Calculations on LiSbSeS (Pnma) with r²SCAN+rVV10 yield a total spin moment per formula unit of 0.00 μB.
With r2SCAN, we obtain for Heusler Ni2ZrIn (Fm-3m) a total spin moment per formula unit of 0.00 μB.